| formula | symmetry | method | result |
|---|---|---|---|
| In5GaP4Bi2 | P3m1, #156 | DFT (PBEsol) | unit-cell volume 338.6 Å³; number of atoms in the cell 12; volume per atom 28.21 Å³ |
| Ga2GeTe | P-4m2, #115 | r2SCAN+rVV10 | cell volume (Z = 1) 104.5 Å³; volume per atom 26.13 Å³ |
| La2CoNiSe6 | R-3, #148 | DFT (PBE) | volume of the conventional unit cell (hexagonal axes, Z = 3) 649.5 Å³; volume per atom 21.65 Å³ |
| Co2CrGa | Fm-3m, #225 | DFT (PBEsol) | cell volume (16 atoms) 179.7 Å³; volume per atom 11.23 Å³ |
| B2 CaHg | - | r2SCAN meta-GGA | unit cell volume 52.80 Å³; number of atoms in the cell 2 |
| Na9LaSi4S12 | C2, #5 | r2SCAN meta-GGA | conventional cell volume 1142 Å³; number of formula units Z 2; volume per atom 21.96 Å³ |
| SnTe (stannous telluride) | Cmcm, #63 | r2SCAN+rVV10 | unit-cell volume (8 atoms) 253.4 Å³ |
| CdPbAsSb | Cc, #9 | DFT (PBEsol) | conventional cell volume 520.3 Å³; number of atoms in the cell 16 |
| Ti4VGe3 | P-31m, #162 | r2SCAN meta-GGA | unit cell volume (Z = 2) 248.5 Å³ |
| Ti4NH3 | Pm-3m, #221 | DFT (PBE) | volume of the unit cell (Z = 1) 74.08 Å³ |
| ZrSi2O6 | P-31m, #162 | PET-MAD-S 1.6 (machine-learned potential) | unit-cell volume (9 atoms) 84.74 Å³ |
| Ti6AlSn | P4/mmm | DFT (PBEsol) | cell volume V 133.6 Å³; number of atoms in the cell 8 |
| Ca3Mg4Si4 | I4/mmm, #139 | r2SCAN meta-GGA | unit cell volume 493.5 Å³; number of atoms in the cell 22 |
| MgPt4AgSb | P4/mmm | MS-B86bl | cell volume (7 atoms) 119.1 Å³; volume per atom 17.02 Å³ |
| RbCeHgO3 | C2/m, #12 | r2SCAN meta-GGA | volume of the unit cell (144 atoms) 2807 Å³ |
| La2FeVS6 | Fm-3m | SevenNet-0 (machine-learned potential) | cell volume V (40 atoms) 745.6 Å³ |